DFT results

Calculations on WOCl4 (I4) with r2SCAN+rVV10 yield an elastic modulus C$_{44}$ of 11.79 GPa and a Poisson's ratio ν$_{H}$ in the Hill approximation of 0.220.
Calculations on trigonal BaSrAg$_{2}$P$_{2}$ (barium strontium silver phosphide) (P$\bar{3}$m1) with PBEsol+SOC yield an elastic modulus C$_{44}$ of 34.62 GPa, a Poisson's ratio ν$_{H}$ in the Hill approximation of 0.244, a longitudinal wave speed c$_{L}$ in a polycrystal of 4.369 km/s, a polycrystalline shear wave velocity of 2.542 km/s and a Debye temperature from elastic constants of 292.2 K.
Calculations on hexagonal Na-Be-Bi compound NaBeBi (P6$_{3}$/mmc) with PET-OMat-S+D3(BJ) (machine-learned potential) yield an elastic modulus C$_{44}$ of 13.67 GPa, a Poisson's ratio ν$_{H}$ in the Hill approximation of 0.178, a longitudinal wave speed c$_{L}$ in a polycrystal of 3.604 km/s, a polycrystalline shear wave velocity of 2.255 km/s and a Debye temperature from elastic constants of 258.2 K.
Calculations on hexagonal Hf-Ti-Ni compound HfTiNi$_{6}$ (P$\bar{6}$m2) with PET-OMat-S (machine-learned potential) yield an elastic modulus C$_{44}$ of 68.78 GPa, a Poisson's ratio ν$_{H}$ in the Hill approximation of 0.313, a longitudinal wave speed c$_{L}$ in a polycrystal of 5.519 km/s, a polycrystalline shear wave velocity of 2.882 km/s and a Debye temperature from elastic constants of 416.1 K.
Calculations on tetragonal Ti-Ta-Nb-Al compound TiTaNbAl$_{5}$ (P4/mmm) with PET-OMat-S (machine-learned potential) yield an elastic modulus C$_{44}$ of 82.84 GPa and a Poisson's ratio ν$_{H}$ in the Hill approximation of 0.285.
With GGA-PBEsol, we obtain for TiPdZnAl (F-43m) an elastic modulus C$_{44}$ of 88.17 GPa and a Poisson's ratio ν$_{H}$ in the Hill approximation of 0.373.
With PET-MAD-S 1.6 (machine-learned potential), we obtain for rhombohedral AlBIn$_{5}$P$_{7}$ (R3m) an elastic modulus C$_{44}$ of 31.08 GPa, a Poisson's ratio ν$_{H}$ in the Hill approximation of 0.314, a calculated Vickers hardness (empirical relation) of 4.676 GPa, a longitudinal wave speed c$_{L}$ in a polycrystal of 5.164 km/s, a polycrystalline shear wave velocity of 2.688 km/s and a Debye temperature from elastic constants of 315.2 K.
With PET-OMat-S (machine-learned potential), we obtain for CrFe5In2 (I4/mmm) an elastic modulus C$_{44}$ of 69.41 GPa, a Poisson's ratio ν$_{H}$ in the Hill approximation of 0.333, a longitudinal wave speed c$_{L}$ in a polycrystal of 4.220 km/s, a polycrystalline shear wave velocity of 2.113 km/s and a Debye temperature from elastic constants of 292.1 K.
With PET-OMAD-S (machine-learned potential), we obtain for hexagonal Ti$_{4}$InSnC$_{2}$ (titanium indium tin carbide) (P$\bar{6}$m2) an elastic modulus C$_{44}$ of 85.07 GPa, a Poisson's ratio ν$_{H}$ in the Hill approximation of 0.226, a longitudinal wave speed c$_{L}$ in a polycrystal of 6.225 km/s, a polycrystalline shear wave velocity of 3.702 km/s and a Debye temperature from elastic constants of 499.3 K.
Calculations on hexagonal Zr-Pt-Cu-Al compound Zr$_{3}$PtCu$_{2}$Al$_{3}$ (P$\bar{6}$2m) with MACE-MPA-0 (machine-learned potential) yield an elastic modulus C$_{44}$ of 74.63 GPa, a Poisson's ratio ν$_{H}$ in the Hill approximation of 0.295, a longitudinal wave speed c$_{L}$ in a polycrystal of 5.094 km/s, a polycrystalline shear wave velocity of 2.747 km/s and a Debye temperature from elastic constants of 353.2 K.
With rVV10, we obtain for rhombohedral As$_{2}$Se$_{4}$Sn (R$\bar{3}$m) an elastic modulus C$_{44}$ of 31.39 GPa and a Poisson's ratio ν$_{H}$ in the Hill approximation of 0.251.
Calculations on hexagonal BiC$_{2}$LiZr$_{4}$ (P$\bar{6}$m2) with MACE-MPA-0 (machine-learned potential) yield an elastic modulus C$_{44}$ of 33.58 GPa, a Poisson's ratio ν$_{H}$ in the Hill approximation of 0.264, a longitudinal wave speed c$_{L}$ in a polycrystal of 4.163 km/s, a polycrystalline shear wave velocity of 2.357 km/s and a Debye temperature from elastic constants of 294.9 K.